Calculated properties

* SrGa2Se2S2 (Cccm), at 600 K: r2SCAN+rVV10 lattice contribution to the thermal conductivity 1.6 W m⁻¹ K⁻¹, monoisotopic lattice thermal conductivity 1.6 W m⁻¹ K⁻¹, phonon thermal conductivity κph in grains of size 100 nm 1.2 W m⁻¹ K⁻¹, lattice contribution to the thermal diffusivity 0.97 mm²/s, CV/V 1.62 MJ/(m³ K), anharmonic linewidth/frequency (heat-capacity-weighted, %) 4.0
* GaAuBi2 (R3m, rhombohedral), under 3 GPa pressure: PET-MAD-S 1.6 (machine-learned potential) (remark: without LO-TO splitting) maximum zone-center phonon frequency (no LO-TO splitting) 192 cm-1